LaYTaNbO8 (space group P2)
functional: DFT (PBE)
cell volume V (Z = 1): 159.4 Å³